Calculated properties

MgGa2SnAs4 (I-42m), at 600 K / r2SCAN+rVV10 / phonon frequency at 50% of cumulative κ_lat (grain size 100 nm) 55 cm^-1 / phonon frequency at 90% of cumulative κ_lat (grain size 100 nm) 133 cm^-1
CaMg14CoO16 (P4/mmm), temperature: 300 K / r2SCAN+U / phonon frequency at 50% of cumulative κ_lat (grain size 100 nm) 144 cm^-1 / phonon frequency at 90% of cumulative κ_lat (grain size 100 nm) 353 cm^-1
Ca2CdP2 (Cmc21), temperature: 300 K / r2SCAN meta-GGA / phonon frequency at 50% of cumulative κ_lat (grain size 100 nm) 55 cm^-1 / phonon frequency at 90% of cumulative κ_lat (grain size 100 nm) 180 cm^-1
MgB2C2 (Cmce), temperature: 300 K / r2SCAN meta-GGA / phonon frequency at 50% of cumulative κ_lat (grain size 100 nm) 419 cm^-1 / phonon frequency at 90% of cumulative κ_lat (grain size 100 nm) 820 cm^-1
Sr4Mn3O10 (Cmce), temperature: 300 K / r2SCAN+U / phonon frequency at 50% of cumulative κ_lat (grain size 100 nm) 90 cm^-1 / phonon frequency at 90% of cumulative κ_lat (grain size 100 nm) 454 cm^-1
Th3P4-type Th3Sb4, temperature: 600 K / r2SCAN+rVV10 / phonon frequency at 50% of cumulative κ_lat (grain size 100 nm) 48 cm^-1 / phonon frequency at 90% of cumulative κ_lat (grain size 100 nm) 91 cm^-1
scheelite-type samarium arsenate, temperature: 600 K / r2SCAN meta-GGA / phonon frequency at 50% of cumulative κ_lat (grain size 100 nm) 85 cm^-1 / phonon frequency at 90% of cumulative κ_lat (grain size 100 nm) 261 cm^-1
Ba3Ca2Si2N6 (C2/c), temperature: 600 K / r2SCAN meta-GGA / phonon frequency at 50% of cumulative κ_lat (grain size 100 nm) 53 cm^-1 / phonon frequency at 90% of cumulative κ_lat (grain size 100 nm) 308 cm^-1